First-principles data

formula	space group	case	method	remark	magnetic moment per atom [μ_B/atom]	observed
rhombohedral AlGeTe3	R-3	-	r²SCAN+rVV10	-	0.00	-
orthorhombic LaAu7Al5 intermetallic	Imm2	-	DFT-r2SCAN	-	0.00	-
tetragonal yttrium nickel borocarbide (YNi2B2C)	I4/mmm	-	BLYP	-	0.00	-
Ta2WFe	P4/mmm	spins ferromagnetic	WC	doubtful: the run may have ended in a false, metastable or unconverged electronic or spin state	0.00	-
Cr3MnSe8	R-3m	-	DFT (LDA)	-	0.80	-
zircon-type scandium vanadate	-	-	r²SCAN+U	-	0.00	-
tetragonal RuCoCuAl intermetallic	P4mm	applied [001]–[110] shear of +2.25%	DFT-r2SCAN	-	0.54	-
CrPt12Cu3	P4/mmm	-	DFT-r2SCAN	-	0.00	-
cubic Mn2CoAl intermetallic	F-43m	(110)-plane biaxial strain: +3%	r²SCAN+rVV10	doubtful: the run may have ended in a false, metastable or unconverged electronic or spin state	2.00	unstrained Mn2CoAl (inverse Heusler, F-43m): saturation moment per atom 0.5 μB
K2S	Fm-3m	-	r²SCAN+rVV10	-	0.00	-
orthorhombic ZrWCo intermetallic	Imma	-	DFT-r2SCAN	-	0.00	-
Sc3Co2Ga	P4/mmm	-	PBEsol+SOC	-	0.10	-
BaIrGeO6	P312	+1% biaxial strain in the (0001) plane	DFT-r2SCAN	-	0.33	-
Ti5S8	C2/m	-	DFT-r2SCAN	the magnetic order is undecided	0.00	-
tetragonal hafnium silicon telluride (HfSiTe)	P4/nmm	-	r²SCAN+D4	-	0.00	-
In3S4	Fd-3m	-	DFT-r2SCAN	-	0.00	-
Mn2SiO5	Pnnm	-	DFT-r2SCAN	-	0.00	-
CrTiF6	R-3	-	DFT-PBEsol	-	0.50	-
monoclinic Sr3Ta2O8 (strontium tantalum oxide)	C2/c	-	DFT-r2SCAN	-	0.00	-
Rb2CdNp2Se6	C2/m	-	r²SCAN+rVV10	-	0.00	-
trigonal InMnGaCl6 (indium manganese gallium chloride)	P312	AFM stacking of FM (10-10) layers	DFT-HSE06	-	0.00	-
triclinic LaBiTc2O10 (lanthanum bismuth technetium oxide)	P1	-	DFT-r2SCAN	-	0.00	-
CeScSe3	Cmcm	-	DFT-r2SCAN	-	0.20	-
YVSn	P4/nmm	-	DFT-r2SCAN	-	0.00	-
orthorhombic BaFe3(PO4)3	Imma	-	r²SCAN+U	-	0.16	-
MnGaPa2O8	C2/m	-	DFT-r2SCAN	-	0.00	-
VRuGe	P-3m1	-	DFT-r2SCAN	-	0.18	-
Rh	Im-3m	-	r²SCAN-L	doubtful	0.59	-
hexagonal NbCoIr intermetallic	P6_3/mmc	-	DFT-r2SCAN	-	0.00	-
V2Os7C	P-3m1	-	DFT-r2SCAN	-	0.00	-
orthorhombic TaNbV16N18 (tantalum niobium vanadium nitride)	Amm2	-	DFT-r2SCAN	-	0.00	-
rhombohedral MnPtTe (manganese platinum telluride)	R3m	-0.5% axial strain in the [1-100] direction	SOGGA	-	0.00	-